Computed values

With DFT-LDA, we obtain for orthorhombic CoFePd₂ in Imm2 (remark: another spin order may be lower) a net moment of 5.23 μB per formula unit. With rSCAN, we obtain for cubic ZnPtCoZr in F4̄3m (remark: other calculations of this phase find no net moment) a net magnetic moment per formula unit of 1.03 μB.